DFT results

r²SCAN run on Ba3AlO4 (space group Pnma, No. 62) finished: shear modulus G = 32.6 GPa, E = 83.3 GPa, Poisson's coefficient ν = 0.28, D_calc = 5.32 g/cm^3, bulk modulus of elasticity = 61.9 GPa, universal anisotropic index = 0.20
r²SCAN run on AgAu5Sb (space group P4/mmm, No. 123) finished: shear modulus G = 18.6 GPa, E = 52.8 GPa, Poisson's coefficient ν = 0.42, D_calc = 14.7 g/cm^3, bulk modulus of elasticity = 112 GPa, universal anisotropic index = 0.63
r²SCAN+U run on MgZnNiTi3O9 (space group P3, No. 143) finished: shear modulus G = 81.7 GPa, E = 214 GPa, Poisson's coefficient ν = 0.31, D_calc = 4.71 g/cm^3, bulk modulus of elasticity = 188 GPa, universal anisotropic index = 0.38
r²SCAN run on Ti3RhIr2Ga3 (space group P-62m) finished: shear modulus G = 87.3 GPa, E = 228 GPa, Poisson's coefficient ν = 0.30, D_calc = 10.4 g/cm^3, bulk modulus of elasticity = 192 GPa, universal anisotropic index = 0.15
r²SCAN run on YAu6Sn (space group C2/m, No. 12) finished: shear modulus G = 17.3 GPa, E = 49.4 GPa, Poisson's coefficient ν = 0.42, D_calc = 14.9 g/cm^3, bulk modulus of elasticity = 104 GPa, universal anisotropic index = 1.3
r²SCAN run on Sr2Ir2Cu (space group Immm, No. 71) finished: shear modulus G = 38.5 GPa, E = 101 GPa, Poisson's coefficient ν = 0.31, D_calc = 9.28 g/cm^3, bulk modulus of elasticity = 82.7 GPa, universal anisotropic index = 0.84
r²SCAN+rVV10 run on Mg4TeSe3 (space group P3m1, No. 156) finished: shear modulus G = 15 GPa, E = 42 GPa
r²SCAN run on LaCu4P3 (space group P4/nmm, No. 129) finished: shear modulus G = 58.9 GPa, E = 151 GPa, Poisson's coefficient ν = 0.28, D_calc = 6.56 g/cm^3, bulk modulus of elasticity = 115 GPa, universal anisotropic index = 0.26
r²SCAN run on Nd3CuSnS7 (space group P63, No. 173) finished: shear modulus G = 25.2 GPa, E = 65.8 GPa, Poisson's coefficient ν = 0.31, D_calc = 5.08 g/cm^3, bulk modulus of elasticity = 52.4 GPa, universal anisotropic index = 2.7; vs measured: density = 5.267 g/cm³ (hexagonal, calculated from X-ray cell)
r²SCAN+rVV10 run on C15H8Br2N2 (space group P-1, No. 2) finished: shear modulus G = 3.3 GPa, E = 9.0 GPa, Poisson's coefficient ν = 0.35, D_calc = 1.93 g/cm^3, bulk modulus of elasticity = 9.0 GPa, universal anisotropic index = 3.6
r²SCAN+U run on Ca3Cr2O7 (space group I4/mmm, No. 139) finished: shear modulus G = 86.2 GPa, E = 221 GPa, Poisson's coefficient ν = 0.28, D_calc = 4.13 g/cm^3, bulk modulus of elasticity = 167 GPa, universal anisotropic index = 0.07
r²SCAN run on Sc6Ni16Si7 (space group Fm-3m, No. 225) finished: shear modulus G = 91.9 GPa, E = 235 GPa, Poisson's coefficient ν = 0.28, D_calc = 6.38 g/cm^3, bulk modulus of elasticity = 176 GPa, universal anisotropic index = 0.02
r²SCAN run on Hf2SbAs (space group P63/mmc) finished: shear modulus G = 64.7 GPa, E = 165 GPa, Poisson's coefficient ν = 0.27, D_calc = 10.6 g/cm^3, bulk modulus of elasticity = 121 GPa, universal anisotropic index = 1.2
r²SCAN+U run on Mo2O5 (space group Pmmn, No. 59) finished: shear modulus G = 46 GPa, E = 122 GPa
r²SCAN+rVV10 run on PSeS3 (space group P21/c, No. 14) finished: shear modulus G = 5.6 GPa, E = 15.0 GPa, Poisson's coefficient ν = 0.33, D_calc = 2.64 g/cm^3, bulk modulus of elasticity = 14.1 GPa, universal anisotropic index = 12
r²SCAN run on Ba3Ru2O9 (space group R-3c, No. 167) finished: shear modulus G = 31 GPa, E = 83 GPa
r²SCAN run on Mg8PtIn2 (space group Immm, No. 71) finished: shear modulus G = 25.1 GPa, E = 64.2 GPa, Poisson's coefficient ν = 0.28, D_calc = 4.40 g/cm^3, bulk modulus of elasticity = 48.3 GPa, universal anisotropic index = 1.4
r²SCAN run on Sc2Mo3Mn4Al3C6 (space group P-62m, No. 189) finished: shear modulus G = 115 GPa, E = 277 GPa
r²SCAN run on LaAgAl2 (space group R-3m, No. 166) finished: shear modulus G = 35.9 GPa, E = 93.3 GPa, Poisson's coefficient ν = 0.30, D_calc = 5.88 g/cm^3, bulk modulus of elasticity = 77.5 GPa, universal anisotropic index = 0.47
r²SCAN+rVV10 run on Eu3As2S8 (space group R-3c, No. 167) finished: shear modulus G = 11.1 GPa, E = 29.8 GPa, Poisson's coefficient ν = 0.35, D_calc = 4.41 g/cm^3, bulk modulus of elasticity = 32.6 GPa, universal anisotropic index = 1.2
r²SCAN run on ErMgHg2 (space group Fm-3m, No. 225) finished: shear modulus G = 29 GPa, E = 77 GPa
r²SCAN run on CsPt5Ga8 (space group P4/mbm, No. 127) finished: shear modulus G = 14 GPa, E = 40 GPa
r²SCAN run on La2Pt4Al3 (space group Cmce, No. 64) finished: shear modulus G = 40 GPa, E = 109 GPa
r²SCAN run on Ta14AuS2 (space group R-3, No. 148) finished: shear modulus G = 96.9 GPa, E = 253 GPa, Poisson's coefficient ν = 0.30, D_calc = 15.8 g/cm^3, bulk modulus of elasticity = 214 GPa, universal anisotropic index = 0.11